r2SCAN gives Pr5GeSi2 (space group No. 140) an elastic constant (C11) of 119 GPa, an elastic constant (C12) of 40.3 GPa, an elastic constant (C13) of 37.7 GPa, an elastic constant (C33) of 69.6 GPa, an elastic constant (C44) of 31.0 GPa and an elastic constant (C66) of 34.6 GPa. r2SCAN predicts that BeIn2SnAs2P2 (space group No. 5) (at 2 GPa) has a lowest optical phonon at the zone centre (negative if imaginary) of 72.41 cm⁻¹. r2SCAN gives Sr3Ga2GeSi (space group Imm2) an electrons per atom (filled shells, Ge 4p) of 3.7, a band centre from the Fermi level (filled shells, Ge 4p) of -2.08 eV, an electrons per atom (filled shells, Si 3p) of 3.6 and a band centre from the Fermi level (filled shells, Si 3p) of -2.12 eV. r2SCAN predicts that the (11-21) face of β-divanadium nitride has a work function of 4.33 eV. r2SCAN predicts that Ag7Au3Zn intermetallic (space group No. 156) has a states at Fermi level with spin-orbit coupling of 0.21 per eV per atom. MACE-MPA-0 (machine-learned potential) predicts that Cd4HgS5 (space group R-3m) has a lowest optical phonon at the zone centre (negative if imaginary) of -71.73 cm⁻¹. BEEF-vdW gives Cs2CaClI3 (space group Immm) a volume of 49.2 Å³/atom. r2SCAN predicts that Ba8Al10O5(BO3)12 (space group No. 2) has a mean Bader charge (Ba) of 1.66 e, a mean Bader charge (Al) of 2.57 e, a mean Bader charge (B) of 2.42 e and a mean Bader charge (O) of -1.66 e. r2SCAN predicts that Ag3GeF6 (space group No. 58) has a resistivity times mean free path along worst axis of 49.1 ×10⁻¹⁶ Ω m². r²SCAN+rVV10 gives beryllium sulfide (space group No. 164) an energy above hull of 137 meV/atom, a cohesive energy of 4.58 eV/atom and a density of 2.16 g/cm³. Experiment gives BeS (F-43m) a cohesive energy of 4.27 eV per atom (heats of formation). Experiment gives BeS (ZnS type, F-43m) a density of 2.36 g/cm³. r2SCAN predicts that TaV2Ge2 (tantalum vanadium germanide) (space group No. 127) (+1% uniaxial deformation along [100]) has a calculated band gap of 0.00 eV. r2SCAN predicts that the (1 0 0) face of RhSn3 intermetallic (space group No. 64) (remark: on (100), next to Sn) has a barrier to splitting gaseous H2 in r2SCAN of 0.763 eV, an energy of H2's fragments side by side in r2SCAN of 0.31 eV and a transition-state energy for splitting H2 in r2SCAN of 0.76 eV.